DyCo₄B (dysprosium cobalt boride) in P6/mmm, hexagonal
functional: r2SCAN
mean Bader charge on dysprosium atoms: 1.55 e
mean Bader charge on cobalt atoms: -0.26 e
mean Bader charge on boron atoms: -0.51 e

double perovskite Ba₂LuSbO₆, for T = 600 K
functional: r2SCAN
phonon frequency below which 50% of the heat is carried: 74 1/cm
phonon frequency below which 90% of the heat is carried: 209 1/cm

LiLa₂AuO₂S₂ in P-4m2, tetragonal
functional: HSE06
volume per atom: 18.0 Å^3/atom

MgZnO₂ (magnesium zinc oxide) in P4/mmm, tetragonal, [110] axis strained uniaxially by +3%
functional: PBEsol
remark: doubtful: two programs disagree under PBEsol
c-axis phonon thermal conductivity κph at room temperature: 12.21 W m-1 K-1

Ba₆SbP₃ in I-42d, tetragonal
functional: r²SCAN+rVV10
shear modulus: 16 GPa
E-modulus: 40 GPa

Ag₂InGaO₄ (silver indium gallium oxide) in P-3m1, trigonal, O vacancy defect, 2d site at (1/3, 2/3, 0.42)
functional: HSE06
remark: further charges may be stable
transition level ε(+1/+2) measured from the VBM: 0.84 eV
transition level ε(+1/+2) measured down from the CBM: 0.91 eV
transition level ε(0/+1) measured from the VBM: 1.34 eV
transition level ε(0/+1) measured down from the CBM: 0.41 eV

intermetallic ScMgAgSn in Pmmm, orthorhombic
functional: r2SCAN
formation enthalpy: -0.40 eV atom⁻¹

BiScTeO₆ in P-31c, trigonal
functional: r2SCAN
Froehlich coupling parameter of the electron polaron: 2.14
binding energy of the electron polaron: 125 meV
electron polaron effective mass: 0.83 m₀
Frohlich coupling strength for holes: 2.28
hole polaron stabilization energy: 133 meV
polaron-renormalised hole mass: 0.98 m₀